{"compound": "TiGeO4", "space_group": "I4_1/a, #88", "method": "PET-OMat-S+D3(BJ) (machine-learned potential)", "κ_l,avg (300 K) [W/(m·K)]": 4.793, "κ_ph(300 K) perpendicular to the c axis [W/(m·K)]": 5.671, "lattice thermal conductivity κ_L along c at 300 K [W/(m·K)]": 3.036, "directionally averaged lattice thermal conductivity at 300 K without isotope scattering [W/(m·K)]": 4.822}
{"compound": "CoNiSi", "space_group": "Pnma, #62", "method": "r2SCAN+SOC", "magnetocrystalline anisotropy coefficient [MJ/m³]": 0.25, "magnetocrystalline anisotropy (MCA) [meV per magnetic atom]": 0.050, "μ₀H_a [T]": 2.7, "magnetic hardness parameter √(K/(μ₀M_s²))": 2.41, "BH_max limit [kJ/m³]": 11, "μ₀M_spin [T]": 0.23}
{"compound": "W2Co3Pt4", "space_group": "C2/m, #12", "method": "r2SCAN", "net magnetic moment μ [μB/atom]": 0.02}
{"compound": "KLaSiS4", "space_group": "P2_1, #4", "method": "r2SCAN+rVV10 and r2SCAN", "k²_max (thickness-shear mode) [%]": 6.6, "max. e31,f (clamped film) [C/m2]": 0.41, "energy-harvesting figure of merit FOM_max [GPa]": 2.0}